Calculated properties

Ti2MnRh2CoAl2 [P-4m2, tetragonal] by HISS → volume of the unit cell 103.1 Å³, number of atoms in the cell 8, volume per atom 12.89 Å³
Al3PAsSb [Cm] by r2SCAN → volume of the unit cell (12 atoms) 288.3 Å³
ordered Mg0.5Zn0.5Se2 [P2_1/c, monoclinic] by r2SCAN+rVV10 → volume of the unit cell (12 atoms) 256.9 Å³, volume per atom 21.41 Å³
BaCaZr2O6 [Pm, monoclinic] by MACE-MPA-0 (machine-learned potential) → volume of the unit cell 151.7 Å³, number of formula units Z 1
RbHgCrO4 [C2/m, monoclinic] by r2SCAN+rVV10 → volume of the unit cell 476.6 Å³, number of atoms in the cell 28, volume per atom 17.02 Å³
NiCu2Al4 [Cmmm, orthorhombic] by LDA → volume of the unit cell 185.9 Å³, number of formula units Z 2, volume per atom 13.28 Å³
CrIrTe [Cmcm, orthorhombic] by LDA → volume of the unit cell 230.7 Å³, number of atoms in the cell 12
Tl2NpPu2S6 [C2/m] by r2SCAN+rVV10 → volume of the unit cell 633.6 Å³, number of atoms in the cell 22, volume per atom 28.80 Å³
Mg2C [Fm-3m, cubic] by r2SCAN → volume of the unit cell (Z = 4) 159.4 Å³
CoPtGe2Si2 [R-3m, rhombohedral] by HSE06 → volume of the unit cell (hexagonal axes) 270.9 Å³, number of atoms in the cell 18
MoWSi2C4 [P3m1, trigonal] by r2SCAN+SOC → volume of the unit cell 91.84 Å³, number of formula units Z 1
In4PAsSb2 [P3m1, trigonal] by PBE → volume of the unit cell 259.5 Å³, number of atoms in the cell 8
TlYbI3 [R-3, rhombohedral] by r2SCAN → volume of the unit cell (hexagonal axes) 1447 Å³, number of formula units Z 6
Co4HfZrSi4 [Cmmm, orthorhombic] by PBE → volume of the unit cell 268.9 Å³, number of formula units Z 2
Ba2Si [Pnma, orthorhombic] by PBEsol → volume of the unit cell (12 atoms) 434.8 Å³
Ba2Mn2NiZn4Ge3As2 [I4/mmm, tetragonal] by r2SCAN → volume of the unit cell 570.9 Å³, number of formula units Z 2, volume per atom 20.39 Å³
CsBiTa2O7 [Pmc21] by HSE06 → volume of the unit cell (Z = 2) 347.4 Å³, volume per atom 15.79 Å³
Mg2Cd2CaZnO6 [Cm, monoclinic] by PBEsol → volume of the unit cell 336.1 Å³, number of atoms in the cell 24, volume per atom 14.00 Å³
WCo6Al5 [Cmmm, orthorhombic] by r2SCAN → volume of the unit cell (Z = 2) 285.6 Å³
β-MoSi2 [P6222] by SevenNet-l3i5 (machine-learned potential) → volume of the unit cell 122.1 Å³, number of atoms in the cell 9
C24H20BRb [I-42m, tetragonal] by r2SCAN+rVV10 → volume of the unit cell (Z = 2) 967.8 Å³
defect chalcopyrite ZnAl2Se4 by LDA → volume of the unit cell (14 atoms) 323.2 Å³
CuAsF5 [C2/c, monoclinic] by r2SCAN+D4 (remark: not the ground state) → volume of the unit cell (Z = 4) 370.5 Å³
Nb5Mo4 [I4/mmm, tetragonal] by r2SCAN → volume of the unit cell 303.2 Å³, number of formula units Z 2
BiSeBr [P3m1] by PET-MAD-S 1.6+D3(BJ) (machine-learned potential) → volume of the unit cell (Z = 1) 94.04 Å³
Ag2ZnSi2 [C2/m, monoclinic] by PBEsol → volume of the unit cell (10 atoms) 174.3 Å³
SrO4 [P2/m, monoclinic] by r2SCAN+rVV10 → volume of the unit cell 72.46 Å³, number of atoms in the cell 5, volume per atom 14.49 Å³
K3BaSbTe [Pmma, orthorhombic] by r2SCAN+rVV10 → volume of the unit cell 899.3 Å³, number of formula units Z 4
AuBiW2O8 [P-1, triclinic] by vdW-DF-C09 → volume of the unit cell (12 atoms) 165.1 Å³
AlBNSb [P-6m2, hexagonal] by PBE+D3(BJ) → volume of the unit cell (4 atoms) 64.15 Å³
SrAg2CrF8 [P2/m, monoclinic] by r2SCAN+U → volume of the unit cell (Z = 1) 168.8 Å³, volume per atom 14.07 Å³
In2Al2N3As [Cm, monoclinic] by PET-MAD-S 1.6+D3(BJ) (machine-learned potential) → volume of the unit cell (Z = 2) 242.6 Å³, volume per atom 15.16 Å³